DFT results

| compound | symmetry | functional | R at λ = 450 nm [%] | R at λ = 550 nm [%] | R at λ = 633 nm [%] | R at λ = 650 nm [%] |
|---|---|---|---|---|---|---|
| AlTi₄N₂S | P6̄m2, no. 187 | r²SCAN | 51 | 55 | 53 | 53 |
| Ni₉RuAl₂ | P4/mmm, no. 123 | r²SCAN | 63 | 67 | 69 | 69 |